At the DFT-PBEsol level, trigonal Ag2CeN2 (space group P-3m1) shows a cell volume V (5 atoms) of 72.98 Å³ and a volume per atom of 14.60 Å³.
At the DFT-r2SCAN level, hexagonal NaY(CO3)2 (space group P-6c2) shows a cell volume V of 244.4 Å³ and a number of atoms in the cell of 20.
According to DFT (LDA), monoclinic Mg2CdZnS4 (space group Cm) has a cell volume V of 345.6 Å³ and a number of atoms in the cell of 16.
At the DFT-r2SCAN level, trigonal LaZr3Al8 (space group P3m1) shows a cell volume V (Z = 1) of 226.3 Å³.
At the PET-OMat-S (machine-learned potential) level, delta-Ni2Al3 shows a cell volume V of 69.02 Å³, a number of formula units Z of 1 and a volume per atom of 13.80 Å³.
According to HSE12s, tetragonal BaLaN (space group P4/nmm) has a cell volume V (6 atoms) of 198.8 Å³.
According to DFT-r2SCAN, Sc3HgC (space group Pm-3m) has a cell volume V (Z = 1) of 92.25 Å³ and a volume per atom of 18.45 Å³.
According to MACE-MPA-0 (machine-learned potential), Ir2NiSn (space group P4/mmm) has a cell volume V (4 atoms) of 59.22 Å³.
According to DFT-PBE, hcp Cu has a cell volume V (2 atoms) of 24.04 Å³.
According to MACE-MPA-0 (machine-learned potential), rhombohedral YMnO3 (space group R-3c) has a cell volume V (hexagonal axes, Z = 6) of 351.9 Å³.
At the PET-OMat-S (machine-learned potential) level, trigonal CdZn2S3 (space group P3m1) shows a cell volume V (12 atoms) of 265.1 Å³ and a volume per atom of 22.09 Å³.
According to DFT-HSE06, tetragonal CuAlS2 (space group P4_2/m) (remark: doubtful: the cell may not be fully relaxed) has a cell volume V (8 atoms) of 206.4 Å³.
According to DFT-r2SCAN, Li3Lu3SnGe2 (space group P-62m) has a cell volume V of 178.7 Å³ and a number of atoms in the cell of 9.
According to DFT-r2SCAN, orthorhombic Ti3VC3 (space group Cmcm) has a cell volume V of 311.8 Å³, a number of formula units Z of 4 and a volume per atom of 11.13 Å³.
At the r²SCAN+rVV10 level, monoclinic Tl2InAlSe4 (space group C2) shows a cell volume V (16 atoms) of 468.6 Å³ and a volume per atom of 29.29 Å³.
According to DFT-r2SCAN, MnNiPtZn (space group I-4m2) has a cell volume V (Z = 2) of 105.7 Å³.